Computed values

r2SCAN+rVV10 run on ScLiCs2Br6 (No. 166) finished: in-plane (ab) hole effective mass = 2.0 m0, c-axis hole effective mass = 4.7 m0
r2SCAN run on Ti2Ba3S7 (No. 139) finished: in-plane (ab) hole effective mass = 0.74 m0, c-axis hole effective mass = 2.4 m0
r2SCAN run on V4GdEu3O16 (No. 21) finished: effective hole mass parallel to b = 8.8 m0, mh* (∥ a) = 11 m0, c-axis hole effective mass = 22 m0
r2SCAN+rVV10 run on PNH3F5 (No. 14) finished: hole effective mass at 15° from the a axis = 45 m0
r2SCAN+U run on Ta10NiBa4O30 (No. 5) finished: effective hole mass parallel to b = 1.6 m0, c-axis hole effective mass = 1.8 m0, mh* (⊥ bc plane) = 6.2 m0
r2SCAN run on Na2LiBN2 (C2/m) finished: effective hole mass parallel to b = 1.0 m0, hole effective mass at 16° from the a axis = 2.7 m0, hole eff. mass (16° from ab-plane normal) = 11 m0
r2SCAN+rVV10 run on HgCN2 (mercury(II) cyanamide) (No. 14) finished: hole eff. mass (30° from ab-plane normal) = 0.61 m0, effective hole mass parallel to b = 1.9 m0, hole effective mass at 30° from the a axis = 2.4 m0
r2SCAN+rVV10 run on Al2AsSe4 (No. 126) finished: in-plane (ab) hole effective mass = 1.2 m0, c-axis hole effective mass = 4.4 m0